DFT results

r²SCAN predicts that tetragonal CuLaRhSi2 [I-4m2] has an ω_p of 4.56 eV, a Fermi-surface rms average of v_F of 4.53 ×10⁵ m/s, a product of electrical resistivity ρ and carrier mean free path λ of 12.3 ×10⁻¹⁶ Ω m², a min. plasma freq. of 3.99 eV, a maximum Drude plasma frequency of 5.53 eV and an electrical resistivity times electron mean free path (ρ·λ) for transport along the best axis of 9.80 ×10⁻¹⁶ Ω m².